With HSE12s, we obtain for GaBP2 (P3m1, no. 156) a calculated energy band gap of 0.79 eV.
With vdW-DF2, we obtain for ScAgGa (100) (Immm, no. 71) (4.5 Å slab) a vacuum work function of 4.09 eV.
With r2SCAN+rVV10, we obtain for EuSn2I6 (R-3m, no. 166) a mh (∥ ab) of 10 m₀.
Calculations on Eu2Sc2Ge2O (I4/mmm, no. 139) with r2SCAN meta-GGA yield a Eu 5d PDOS at EF (states/eV/Eu atom) of 0.073, a Eu 4f PDOS at EF (states/eV/Eu atom) of 0.24, a Sc 3d PDOS at EF (states/eV/Sc atom) of 0.12, a Ge 4s PDOS at EF (states/eV/Ge atom) of 0.005, a Ge 4p PDOS at EF (states/eV/Ge atom) of 0.13 and an O 2p PDOS at EF (states/eV/O atom) of 0.019.
Calculations on Hf2AuP (R-3m) with r2SCAN meta-GGA yield a DOS at EF with SOC of 0.40 per eV per atom.
Calculations on a vacancy on the carbon sublattice (V_C) in C6H3Cl2OTl (P2_1/c, no. 14) (reduced coordinates (0.46, 0.19, 0.6), position 4e) with r2SCAN+rVV10 with HSE06 band edges (remark: further charges may be stable) yield a no-phonon line energy for electron trapping by the defect in charge state +1 of 3.35 eV, a Franck-Condon shift dFC for capture of an electron by a center of charge +1 of 0.53 eV, a mean phonon energy Eph for capture of an electron by the +1 charge state of 125 meV, a classical ΔEb for nonradiative electron capture at charge +1 of 3.71 eV, a PL peak position for radiative electron capture by the +1 charge state of 2.82 eV and a PL band width W(300 K) for electron capture by the +1 state of 0.61 eV.
Calculations on Na7O2(PO4) (P21) (element: Na, temperature: 600, vacancies: 2) with PET-MAD corrected by r2SCAN, by classical dynamics yield a log₁₀ D*(Na) (value or upper bound, 600 K, 2% Na vacancies, MD with a DFT-corrected MLIP) of -6.26 cm²/s and a log₁₀ of the 600 K Na ionic conductivity σ (Na vacancy fraction 2%, may be an upper limit) of -0.75 log₁₀ of S/cm.
Calculations on kesterite Ag2ZnGeS4 (I-4, no. 82) with Boltzmann equation in r2SCAN yield a r2SCAN BTE coherent share of κ_lat at 300 K of 18.00 %, a κL,max/κL,min at 300 K (r2SCAN, BTE) of 1.17, a lattice thermal conductivity along the least conductive direction at 300 K (BTE, r2SCAN) of 0.63 W/(m·K), a mean phonon Γ/ω at 300 K (r2SCAN BTE) of 4.20 % and a κl,avg (300 K, phonon BTE, r2SCAN) of 0.70 W/(m·K).
With r2SCAN meta-GGA, we obtain for ScHfNi2Ga4 (Amm2, no. 38) a DOS at EF with SOC of 0.23 per eV per atom.
With r2SCAN+rVV10 with HSE06 band edges, we obtain for a sulfur antisite on the gallium site (S_Ga) in YGaS3 (Ama2, no. 40) (remark: further charges may be stable) a number of unpaired electrons per defect of charge +3 of 0.00, a number of unpaired electrons per defect of charge +1 of 0.00, a number of unpaired electrons per defect of charge 0 of 1, a number of unpaired electrons per defect of charge -1 of 0.00 and a number of unpaired electrons per defect of charge -2 of 1.
Calculations on the cubic gallium phosphide (110)/rhombohedral gallium oxide (01-12) heterojunction with r2SCAN+rVV10 with HSE06 band edges yield an Ev(GaP) - Ev(Ga2O3) of 3.20 eV and an Ec(GaP) - Ec(Ga2O3) of 0.78 eV.
Calculations on Si0.93Sr0.07O0.477N0.969 glass with r2SCAN+rVV10 (remark: a learned potential made the glass) yield a ⟨Z*⟩ of N of -2.33 e, a ⟨Z*⟩ of O of -1.98 e, a ⟨Z*⟩ of Si of 3.25 e and a ⟨Z*⟩ of Sr of 2.54 e.
With r2SCAN+rVV10, we obtain for SrTe (P6_3/mmc, no. 194) a magnetic moment per atom of 0.00 Bohr magnetons per atom.
Calculations on Ga3BP4 (R3m, no. 160) with GGA-PBEsol yield a lowest zone-center optical phonon frequency (negative if imaginary) of 68.28 cm-1.
Calculations on Sr2Pd6GaAs (R-3m, no. 166) with r2SCAN meta-GGA yield an intensity reflection coefficient at 450 nm of 50 %, an intensity reflection coefficient at 550 nm of 50 %, an intensity reflection coefficient at 633 nm of 49 % and an intensity reflection coefficient at 650 nm of 49 %.
Calculations on the (100) surface of Zr6Rh7Al16 (Fm-3m) (ending in 4 Al over Zr) with r2SCAN meta-GGA yield a vacuum work function of 4.26 eV.